At the HSE level, the (001) monoclinic CaAl2O4 surface (P21/m) (top layer Ca, then 2 O, from the bulk band edges) shows a surface ionisation energy of 3.71 eV. According to r2SCAN+rVV10, the (01-120) rhombohedral ordered CdTe0.8S0.2 surface (R3m) (top layer Cd5Te4S, then Cd5Te4S, from the bulk band edges) has a surface ionisation energy of 5.40 eV. At the HSE level, the (112) tetragonal Hf3SiO8 surface (I-42m) (top layer O, then O and 2 O, from the bulk band edges) shows a surface ionisation energy of 8.17 eV. According to r2SCAN+rVV10, the (110) zinc-blende GaN surface (F-43m) has a surface ionisation energy of 5.97 eV. Measurements on GaN (P63mc) find a surface ionisation energy of 7.5 eV (p-type; sum of electron affinity and band gap). According to r²SCAN, the (010) orthorhombic Ca3MgO4 surface (Pmmm) (top layer Ca2O2, then CaMgO2, from the bulk band edges) has a surface ionisation energy of 3.93 eV. According to r2SCAN+D3(BJ)-ATM+SOC, the (100) tetragonal SrB2C2 surface (P4/mbm) (t_film = 8.1 Å) has a surface ionisation energy of 4.19 eV. At the r²SCAN level, the (001) orthorhombic RbGd2CuS4 surface (Cmcm) (top layer a half layer of RbCuS, then S, from the bulk band edges) shows a surface ionisation energy of 4.43 eV. According to HSE, the (10-1) surface of Ba2ZnAsN (P21/m) (ending in As over Ba, from the bulk band edges) has a surface ionisation energy of 3.29 eV. At the r²SCAN level, the (11-1) surface of Ca2Fe7O11 (C2/m) (ending in FeO over Fe3O3, from the bulk band edges) shows a surface ionisation energy of 4.35 eV. According to GGA-PBEsol, the (11-20) rhombohedral CdGaAsS surface (R3m) (t_film = 12.1 Å) has a surface ionisation energy of 5.41 eV. According to r²SCAN, the (010) orthorhombic Nd2NCl3 surface (Pbcn) (top layer 0.5 Cl (out of NCl), then Nd, Cl, NCl0.5 (out of NCl) and Cl, from the bulk band edges) (remark: 4f levels left out) has a surface ionisation energy of 6.17 eV. According to r2SCAN+rVV10, the (112) tetragonal Ga2GeSe surface (P-4m2) has a surface ionisation energy of 5.10 eV. At the HSE level, the (001) triclinic C14H13AgBF4N5 surface (P-1) (top layer H (out of CH), then H (out of AgH), Ag (out of AgH), C (out of CH) and C, from the bulk band edges) shows a surface ionisation energy of 5.75 eV. At the HSE level, the (010) surface of PbTi2O6 (C2/m) (ending in PbTi2O6 over PbTi2O6, from the bulk band edges) shows a surface ionisation energy of 7.85 eV. According to HSE, the (001) orthorhombic Y3MoO7 surface (C2221) (top layer Y2O3, then 2 O, from the bulk band edges) has a surface ionisation energy of 3.61 eV. At the r²SCAN level, the (10-14) rhombohedral ordered Mg0.5Cd0.5O surface (R-3m) (top layer O, then MgCd, from the bulk band edges) shows a surface ionisation energy of 5.17 eV. At the r²SCAN level, the (110) tetragonal Sc2WO6 surface (P42/mnm) shows a surface ionisation energy of 7.37 eV. At the r²SCAN level, the (010) surface plane of blossite (Cu2V2O7) (t_film = 5.1 Å) (remark: not the ground state) shows a surface ionisation energy of 7.29 eV. According to r²SCAN, the (100) orthorhombic ordered Mg0.25Zn0.75O surface (Pmn21) (top layer MgZnO2, then Zn2O2, from the bulk band edges) has a surface ionisation energy of 5.77 eV. According to r2SCAN+rVV10, the (11-1) surface of Sr3Si2As4 (C2/c) (ending in SrAs over Sr, from the bulk band edges) has a surface ionisation energy of 2.76 eV. At the PBEsol+D3(BJ) level, a freestanding sheet of monoclinic ordered GaSe0.5S0.5 (Pm) (number of layers: 2) shows a surface ionisation energy of 5.67 eV. According to HISS, the (100) surface of RbLi2F3 (I4/mmm) (9.6 Å film) has a surface ionisation energy of 9.15 eV. At the r²SCAN level, the (001) orthorhombic ZnSb surface (Pbca) (top layer Zn, then Sb, from the bulk band edges) shows a surface ionisation energy of 4.40 eV. According to HSE, the (10-11) surface of AgF (P63/mmc) (ending in half a plane of F over Ag, from the bulk band edges) has a surface ionisation energy of 7.31 eV. According to r2SCAN+rVV10, the (010) monoclinic Mg2CdTe3 surface (Cc) (top layer MgCdTe2, then Mg2Te2, from the bulk band edges) has a surface ionisation energy of 6.01 eV. According to r²SCAN, the (0001) trigonal Ce2N2Se surface (P-3m1) (top layer a half layer of Se, then Ce, from the bulk band edges) has a surface ionisation energy of 6.37 eV. At the r²SCAN level, the (001) beta-CaP2O6 surface (top layer O, then PO2 and O, from the bulk band edges) shows a surface ionisation energy of 9.81 eV. At the r²SCAN level, the (110) tetragonal Al2GeTe surface (I-42d) shows a surface ionisation energy of 5.04 eV. At the GGA-PBEsol level, the (100) orthorhombic PtGeS surface (Pca21) (t_film = 8.8 Å) shows a surface ionisation energy of 4.85 eV. According to HSE, the (110) tetragonal HgBeSe2 surface (I-42d) (top layer Se, then HgBe, from the bulk band edges) has a surface ionisation energy of 6.05 eV. At the HSE level, the (010) monoclinic NaAlSe2 surface (C2/c) (t_film = 13.2 Å) shows a surface ionisation energy of 6.59 eV. At the r²SCAN level, the (30-1) monoclinic PrHo3S6 surface (P21/m) (top layer S, then 2 S, from the bulk band edges) (remark: 4f levels left out) shows a surface ionisation energy of 6.33 eV.